When tetragonal Sc3TiIr4 (space group P4/mmm) is calculated with DFT-PBEsol, the cell volume V (8 atoms) is 126.8 Å³ and the volume per atom is 15.85 Å³.